First-principles data

HfZr3O8 [C222] by DFT-PBEsol (remark: doubtful) → orientationally averaged effective hole mass (harmonic average) 1.151 m₀
SrPt4Sb6 [C2/c] by DFT (r2SCAN) → density 9.831 g/cm³, average distance from each atom to its closest neighbor 2.677 Å, unit cell dimension a 9.283 Å, b lattice parameter 8.963 Å, unit-cell edge length c 12.98 Å, cell angle beta (conventional cell) 91.42 °
Cs2Tl2TeSe2 [C2/m] by r2SCAN+rVV10 shifted to the HSE06 gap → long-wavelength refractive index 3.04, ε_inf 9.26, real refractive index (589 nm) 3.21, optical birefringence (λ → ∞) 1.788, birefringence Δn at 589 nm 1.685, lowest photon energy with direct absorption coefficient α_dir ≥ 1 μm⁻¹ 1.17 eV
ScZrPd [P4mm] by DFT (r2SCAN) → ρλ along the worst axis 15.5 ×10⁻¹⁶ Ω m², transport spin polarization 1 %
BaCaTiO4 [P2_1/c] by hybrid DFT (HSE06) → calculated Eg (direct) 5.92 eV, calculated band-gap energy (incl. SOC) 5.90 eV
NASICON-type caesium zirconium phosphate by DFT (r2SCAN) (remark: without LO-TO splitting) → ω_max(Γ) 1217 cm⁻¹
PtCoO2 [R-3m], Ni substituting for Co, 1 in 7 by hybrid DFT (HSE06) → DOS within ~0.4 eV of EF 0.092 states/eV per atom, spin polarization ratio near the Fermi energy 1.67 %, total spin moment per cell 2.017 μ_B, max. atomic spin moment ms 1.692 μ_B
AcRuTlH6 [P3m1] by DFT (r2SCAN) → Ru–H nearest-neighbor distance 1.69 Å, Tl–H nearest-neighbor distance 2.55 Å, Ac–H nearest-neighbor distance 2.58 Å
Ga4AsP3 [P-43m], migration of the Ga interstitial, ion charge: 3, path: the easiest by HSE06 on a learned potential's paths → migration barrier Em 0.82 eV
Y2Fe3Ru (01-15) [R-3m] by DFT (r2SCAN) → surface energy σ 1.6 J/m^2
GeNb3S6 [P6_3/mcm] by DFT (r2SCAN) (remark: metallic, and in good metals electrons carry most of the heat) → bulk/shear modulus ratio 1.38, longitudinal elastic wave velocity (vl) 5.45 km s⁻¹, transverse sound velocity 3.31 km s⁻¹, mean sound velocity vm 3.66 km s⁻¹, ΘD 403 K, minimum lattice contribution to the thermal conductivity 0.92 W/m·K
BaSeS2 [P-42_1m], p-type carriers by r2SCAN+SOC → Seebeck coefficient S at T = 600 K and doping concentration 1e+18 cm⁻³ 709 uV/K, Seebeck coefficient S at T = 600 K and doping concentration 1e+19 cm⁻³ 511 uV/K, Seebeck coefficient S at T = 600 K and doping concentration 1e+20 cm⁻³ 318 uV/K, Seebeck coefficient S at T = 600 K and doping concentration 1e+21 cm⁻³ 151 uV/K
MgCd2S3 [Imm2], substitutional N impurity at the S site (N_S), site 2b at 0 0.5 0.27 by r2SCAN with HSE06 band edges (remark: further charges may be stable) → ZPL position for electron capture by a center of charge 0 1.90 eV, structural relaxation energy after a defect of charge 0 captures an electron 0.54 eV, ⟨ħω⟩ (e⁻ capture, initial q = 0) 32 meV, lower bound on the electron–phonon coupling strength (Huang–Rhys S) for electron capture at defect charge 0 16.9, configuration-coordinate crossing-point barrier for electron capture by the 0 charge state 0.85 eV, vertical emission energy for radiative electron capture by the 0 state 1.36 eV
beta-WB [Cmcm] by DFT (r2SCAN) → S11 at 0 K 2.32 1/TPa, S22 at 0 K 2.54 1/TPa, S33 at 0 K 2.30 1/TPa, S12 at 0 K -0.83 1/TPa, S13 at 0 K -0.51 1/TPa, S23 at 0 K -0.82 1/TPa
GdAu2Si2 (101) [I4/mmm], terminated by Au over Si by DFT (r2SCAN) → E_vac − EF 4.8 eV
SmMgIn [P-62m] by DFT (r2SCAN) → average partial charge on samarium by Bader partitioning 1.31 e, average partial charge on magnesium by Bader partitioning 1.32 e, average partial charge on indium by Bader partitioning -2.63 e